Computed values

[DFT (r2SCAN)] ScFe4In (#216): 450 nm reflectance = 47 %, 550 nm reflectance = 52 %, 633 nm reflectance = 58 %, 650 nm reflectance = 58 %
[DFT (r2SCAN)] V (Pmma): 450 nm reflectance = 59 %, 550 nm reflectance = 59 %, 633 nm reflectance = 58 %, 650 nm reflectance = 58 %
[DFT (r2SCAN)] AgInGaBi (F-43m): 450 nm reflectance = 83 %, 550 nm reflectance = 83 %, 633 nm reflectance = 81 %, 650 nm reflectance = 81 %
[DFT (r2SCAN)] BaMg2AgGa (#107): 450 nm reflectance = 62 %, 550 nm reflectance = 65 %, 633 nm reflectance = 63 %, 650 nm reflectance = 64 %
[DFT (r2SCAN)] YGa2Si (#123): 450 nm reflectance = 70 %, 550 nm reflectance = 69 %, 633 nm reflectance = 68 %, 650 nm reflectance = 68 %
[DFT (r2SCAN)] epsilon-NiIn: 450 nm reflectance = 45 %, 550 nm reflectance = 56 %, 633 nm reflectance = 59 %, 650 nm reflectance = 60 %
[DFT (r2SCAN)] Ag4Au4Al (#139): 450 nm reflectance = 61 %, 550 nm reflectance = 83 %, 633 nm reflectance = 88 %, 650 nm reflectance = 88 %
[DFT (r2SCAN)] CaNiGaSi (#160): 450 nm reflectance = 37 %, 550 nm reflectance = 46 %, 633 nm reflectance = 47 %, 650 nm reflectance = 48 %
[DFT (r2SCAN)] LaIr5P2 (#71): 450 nm reflectance = 48 %, 550 nm reflectance = 54 %, 633 nm reflectance = 57 %, 650 nm reflectance = 56 %
[DFT (r2SCAN)] Cu3Zn2Ga (#65): 450 nm reflectance = 59 %, 550 nm reflectance = 57 %, 633 nm reflectance = 60 %, 650 nm reflectance = 62 %
[DFT (r2SCAN)] Y2Rh6SiB (Fm-3m): 450 nm reflectance = 54 %, 550 nm reflectance = 61 %, 633 nm reflectance = 57 %, 650 nm reflectance = 58 %
[DFT (r2SCAN)] Sc3Ni20B6 (#225): 450 nm reflectance = 47 %, 550 nm reflectance = 53 %, 633 nm reflectance = 58 %, 650 nm reflectance = 58 %
[DFT (r2SCAN)] ZrV2B2 (#139): 450 nm reflectance = 53 %, 550 nm reflectance = 54 %, 633 nm reflectance = 50 %, 650 nm reflectance = 50 %
[DFT (r2SCAN)] MgPt4Zn8 (#139): 450 nm reflectance = 47 %, 550 nm reflectance = 62 %, 633 nm reflectance = 71 %, 650 nm reflectance = 72 %
[DFT (r2SCAN)] MgCuAu4Zn2 (#166): 450 nm reflectance = 70 %, 550 nm reflectance = 63 %, 633 nm reflectance = 79 %, 650 nm reflectance = 81 %
[DFT (r2SCAN)] SrZn2Ge2 (C2/m): 450 nm reflectance = 56 %, 550 nm reflectance = 53 %, 633 nm reflectance = 55 %, 650 nm reflectance = 55 %
[DFT (r2SCAN)] TiNbCP (P63mc): 450 nm reflectance = 47 %, 550 nm reflectance = 49 %, 633 nm reflectance = 49 %, 650 nm reflectance = 50 %
[DFT (r2SCAN)] ScHfNi2Al4 (#38): 450 nm reflectance = 47 %, 550 nm reflectance = 53 %, 633 nm reflectance = 56 %, 650 nm reflectance = 57 %
[DFT (r2SCAN)] Ca2Rh4InGe3 (#115): 450 nm reflectance = 51 %, 550 nm reflectance = 56 %, 633 nm reflectance = 61 %, 650 nm reflectance = 62 %
[DFT (r2SCAN)] Nb6MoCo (I4/mmm): 450 nm reflectance = 59 %, 550 nm reflectance = 63 %, 633 nm reflectance = 65 %, 650 nm reflectance = 65 %
[r2SCAN+rVV10] CaInSe2 (#123): 450 nm reflectance = 35 %, 550 nm reflectance = 22 %, 633 nm reflectance = 12 %, 650 nm reflectance = 11 %
[DFT (r2SCAN)] Zr5Ga3O (P63/mcm): 450 nm reflectance = 48 %, 550 nm reflectance = 48 %, 633 nm reflectance = 50 %, 650 nm reflectance = 50 %
[DFT (r2SCAN)] Gd3NiSi2 (#62): 450 nm reflectance = 44 %, 550 nm reflectance = 45 %, 633 nm reflectance = 47 %, 650 nm reflectance = 47 %
[DFT (r2SCAN)] LaSc2O4 (#63): 450 nm reflectance = 7 %, 550 nm reflectance = 5 %, 633 nm reflectance = 19 %, 650 nm reflectance = 26 %
[r2SCAN+rVV10] HfTaSe4 (#12): 450 nm reflectance = 29 %, 550 nm reflectance = 38 %, 633 nm reflectance = 41 %, 650 nm reflectance = 41 %
[DFT (r2SCAN)] hexagonal rhodium monoboride: 450 nm reflectance = 44 %, 550 nm reflectance = 42 %, 633 nm reflectance = 42 %, 650 nm reflectance = 43 %
[DFT (r2SCAN)] La6Mg2CoRu (#225): 450 nm reflectance = 43 %, 550 nm reflectance = 56 %, 633 nm reflectance = 58 %, 650 nm reflectance = 58 %
[DFT (r2SCAN)] PrCo2B2C (#139): 450 nm reflectance = 53 %, 550 nm reflectance = 56 %, 633 nm reflectance = 56 %, 650 nm reflectance = 57 %
[DFT (r2SCAN)] PbGaTeO6 (#163): 450 nm reflectance = 19 %, 550 nm reflectance = 15 %, 633 nm reflectance = 16 %, 650 nm reflectance = 16 %
[DFT (r2SCAN)] SmCr2Si2 (I4/mmm): 450 nm reflectance = 44 %, 550 nm reflectance = 52 %, 633 nm reflectance = 52 %, 650 nm reflectance = 50 %
[DFT (r2SCAN)] Mg5RhCu (#63): 450 nm reflectance = 64 %, 550 nm reflectance = 59 %, 633 nm reflectance = 65 %, 650 nm reflectance = 66 %
[DFT (r2SCAN)] Ba2Sr3In4 (#164): 450 nm reflectance = 50 %, 550 nm reflectance = 57 %, 633 nm reflectance = 58 %, 650 nm reflectance = 58 %